DFT results

In₂SnO₅ (Pnma) | r2SCAN | shear modulus: 64.4 GPa | Young's modulus: 173 GPa | Poisson ratio: 0.34 | density: 7.07 g/cm³ | hydrostatic bulk modulus: 176 GPa | universal anisotropy index: 0.31
Ag₂MgSnS₄ (P4̄2m), Sn-site vacancy | r2SCAN with HSE06 band edges (remark: further charges may be stable) | zero phonon line (hole capture at charge 0): 0.91 eV
strontium cyanamide (011̄2) (R3̄m) on gallium arsenide (110) (F4̄3m) | r2SCAN+rVV10 | work of separation: 0.863 J/m² | shortest distance across: 2.19 Å | interface dipole: -2.79 eV
PdPt3In4 (Im-3m) | HISS+SOC | theoretical band gap: 0.00 eV
Ba2CrO4 (Pnma) | r2SCAN+U | highest mode slope: 7.6 cm-1/GPa | highest mode Gruneisen parameter: 0.65 | least Gruneisen parameter of modes from 50 cm-1: -0.11 | bulk modulus: 66 GPa
C21H13CdNO4 (P-1), (100) surface, ending in H (out of C2H) over 2 C (out of C2H) and C2OH, from the bulk band edges | HSE06 | surface electron affinity: 3.04 eV
strontium titanium oxide, diffusion of the N_O-V_O complex, tetragonal, q = +1 | CCSD(T) embedded in RPA+ (remark: The test that the top is a first-order saddle didn't settle; this method missed its lab check) | migration barrier (in all three dimensions): 1.34 eV
TiIn₂₃Al₈P₃₂ (P4̄2m) | r2SCANh | energy of formation: -0.49 eV per atom